{"formula": "Cd₄ZnSTeSe₃", "sg": "C2", "xc": "Stillinger-Weber (force field)", "speed of sound (shear waves, polycrystal) [km s⁻¹]": 2.350, "elastic Debye temperature θD [K]": 258.7}
{"formula": "LaAlIn2O6", "sg": "R-3", "xc": "optPBE-vdW", "lowest zone-center optical phonon frequency (negative if imaginary) [cm⁻¹]": 103.6}
{"formula": "PbMn4S8", "sg": "R-3m", "xc": "r²SCAN", "computed width of the forbidden gap in the insulating spin sub-band [eV]": 1.23}
{"formula": "LiMgPtSb", "sg": "F-43m", "xc": "r²SCAN", "computed band-gap energy [eV]": 0.00}
{"formula": "ordered Mg₀.₅Zn₀.₅Te", "sg": "I-42d", "case": "vacant magnesium site (Va_Mg), at the chemical potential limit most favorable to the defect", "xc": "r2SCAN+rVV10 with HSE06 band edges", "remark": "further charges may be stable", "defect formation energy at mid-gap [eV]": 0.82}
{"formula": "ZrPtO₄", "sg": "I4₁md", "xc": "GGA-PBEsol", "effective mass of electrons [m_0]": 1.14}
{"formula": "Ba₇RhAu₃", "sg": "Cm", "xc": "r²SCAN", "5d-projected local density of states at the Fermi level per eV per barium atom": 0.71, "4d-projected local density of states at the Fermi level per eV per rhodium atom": 0.15, "5d-projected local density of states at the Fermi level per eV per gold atom": 0.029}
{"formula": "Ni₂Cu", "sg": "P-3m1", "case": "-1.5% equibiaxial strain in (0001)", "xc": "LDA (VWN)", "magnetic moment per atom [μB/atom]": 0.28}
{"formula": "MoIr₂Pt", "sg": "Ama2", "xc": "r²SCAN", "(ρλ)_max (worst transport axis) [×10⁻¹⁶ Ω m²]": 18.5}
{"formula": "hexagonal Lu(10-10) covered by hexagonal Nb₃S₄(11-20)", "xc": "r2SCAN+rVV10", "W_sep [J/m^2]": 2.60, "d_min (film–substrate) [Å]": 2.62, "work function of Nb₃S₄ minus that of Lu [eV]": 1.03}
{"formula": "Ti₂MoS₅Se", "sg": "Cm", "xc": "rVV10", "density of states within about 0.2 eV of the Fermi energy [states/eV per atom]": 0.546, "shear modulus (VRH average) [GPa]": 23.84, "Young's modulus E in the Hill approximation [GPa]": 61.66, "Poisson's ratio (Voigt–Reuss–Hill average)": 0.293}
{"formula": "Ba₂CaS₃", "sg": "P-3m1", "xc": "GGA-PBEsol", "C33 [GPa]": 82.94, "C44 [GPa]": 38.36, "Poisson's ratio (Voigt–Reuss–Hill average)": 0.261, "polycrystalline longitudinal elastic wave velocity vl [km s⁻¹]": 4.703, "speed of sound (shear waves, polycrystal) [km s⁻¹]": 2.673, "elastic Debye temperature θD [K]": 289.9}